| Formula | Space group | Case | Functional | Remark | Result |
|---|---|---|---|---|---|
| Li10Zn4O9 | P42/nmc | - | r2SCAN | - | shear modulus 62.2 GPa; Young's modulus 156 GPa; Poisson ratio 0.25; density 3.65 g/cm³; hydrostatic bulk modulus 106 GPa; universal anisotropy index 0.10 |
| Rh2SbScTeZr | #115 | (001) surface | r2SCAN+rVV10 | may be polar | surface energy 1.68 J/m² |
| Bi3SbS6 | P21/m | - | r2SCAN+rVV10 and r2SCAN | - | mean longitudinal polar phonon 25 meV |
| AsIn5P3Sb | #8 | - | PBE0-1/3 | - | theoretical band gap 1.61 eV |